Computed values

* monoclinic Yb4AmO(BO3)3 in Cm: r2SCAN Fermi-level DOS projected onto Yb 5d orbitals (per eV per Yb atom) 0.024, Fermi-level DOS projected onto Yb 4f orbitals (per eV per Yb atom) 3.54, Fermi-level DOS projected onto Am 6d orbitals (per eV per Am atom) 0.056, Fermi-level DOS projected onto Am 5f orbitals (per eV per Am atom) 1.40, Fermi-level DOS projected onto B 2p orbitals (per eV per B atom) 0.012, Fermi-level DOS projected onto O 2p orbitals (per eV per O atom) 0.030
* monoclinic Ba2In2Ge2As in C2/m: r2SCAN Fermi-level DOS projected onto As 4p orbitals (per eV per As atom) 0.18
* orthorhombic SrCuCrSe3 in Cmcm: r2SCAN Fermi-level DOS projected onto Sr 4d orbitals (per eV per Sr atom) 0.009, Fermi-level DOS projected onto Cu 3d orbitals (per eV per Cu atom) 0.052, Fermi-level DOS projected onto Cr 3d orbitals (per eV per Cr atom) 0.11, Fermi-level DOS projected onto Se 4p orbitals (per eV per Se atom) 0.045
* monoclinic EuGdAuTe3 in P21/m: r2SCAN+rVV10 Fermi-level DOS projected onto Eu 5d orbitals (per eV per Eu atom) 0.008, Fermi-level DOS projected onto Eu 4f orbitals (per eV per Eu atom) 0.99, Fermi-level DOS projected onto Gd 5d orbitals (per eV per Gd atom) 0.010, Fermi-level DOS projected onto Gd 4f orbitals (per eV per Gd atom) 0.00, Fermi-level DOS projected onto Au 5d orbitals (per eV per Au atom) 0.003, Fermi-level DOS projected onto Te 5s orbitals (per eV per Te atom) 0.00
* orthorhombic AuSn in Fddd: r2SCAN Fermi-level DOS projected onto Au 5d orbitals (per eV per Au atom) 0.10, Fermi-level DOS projected onto Sn 5s orbitals (per eV per Sn atom) 0.097, Fermi-level DOS projected onto Sn 5p orbitals (per eV per Sn atom) 0.59
* SrYIn in I4/mmm: r2SCAN Fermi-level DOS projected onto Sr 4d orbitals (per eV per Sr atom) 0.097, Fermi-level DOS projected onto Y 4d orbitals (per eV per Y atom) 0.31, Fermi-level DOS projected onto In 5s orbitals (per eV per In atom) 0.006, Fermi-level DOS projected onto In 5p orbitals (per eV per In atom) 0.20
* orthorhombic Mg14NiZn in Amm2: r2SCAN Fermi-level DOS projected onto Ni 3d orbitals (per eV per Ni atom) 0.48, Fermi-level DOS projected onto Zn 3d orbitals (per eV per Zn atom) 0.004
* orthorhombic ZrPd5Au2 in Pbam: r2SCAN Fermi-level DOS projected onto Zr 4d orbitals (per eV per Zr atom) 0.36, Fermi-level DOS projected onto Pd 4d orbitals (per eV per Pd atom) 0.19, Fermi-level DOS projected onto Au 5d orbitals (per eV per Au atom) 0.059
* monoclinic La4RuAu in C2/c: r2SCAN Fermi-level DOS projected onto La 5d orbitals (per eV per La atom) 0.99, Fermi-level DOS projected onto La 4f orbitals (per eV per La atom) 0.10, Fermi-level DOS projected onto Ru 4d orbitals (per eV per Ru atom) 0.42, Fermi-level DOS projected onto Au 5d orbitals (per eV per Au atom) 0.087
* tetragonal SrNi2P4 in I4/mmm: r2SCAN Fermi-level DOS projected onto Sr 4d orbitals (per eV per Sr atom) 0.13, Fermi-level DOS projected onto Ni 3d orbitals (per eV per Ni atom) 0.46, Fermi-level DOS projected onto P 3p orbitals (per eV per P atom) 0.21
* monoclinic Cu2GeTe3 in Cc: r2SCAN+rVV10 Fermi-level DOS projected onto Cu 3d orbitals (per eV per Cu atom) 0.042, Fermi-level DOS projected onto Ge 4s orbitals (per eV per Ge atom) 0.032, Fermi-level DOS projected onto Ge 4p orbitals (per eV per Ge atom) 0.012, Fermi-level DOS projected onto Te 5s orbitals (per eV per Te atom) 0.003, Fermi-level DOS projected onto Te 5p orbitals (per eV per Te atom) 0.083
* monoclinic La2C2S in C2/c: r2SCAN Fermi-level DOS projected onto La 5d orbitals (per eV per La atom) 0.37, Fermi-level DOS projected onto La 4f orbitals (per eV per La atom) 0.095, Fermi-level DOS projected onto C 2p orbitals (per eV per C atom) 0.23, Fermi-level DOS projected onto S 3p orbitals (per eV per S atom) 0.058